Simulation summary

CuLi₂PSe₄ [I4̄] / r2SCAN / unit cell volume (16 atoms): 353.3 Å³
MgPbS₄Sr [I4̄] / r2SCAN / unit cell volume: 373.9 Å³ / number of atoms in the cell: 14
Ti3WCo2 [P4/mmm] / r2SCAN / unit cell volume: 83.66 Å³ / number of atoms in the cell: 6
As₂Mn₆Se₃ [R3m] / r2SCAN+rVV10 / unit cell volume (hexagonal axes): 627.3 Å³ / number of atoms in the cell: 33 / volume per atom: 19.01 Å³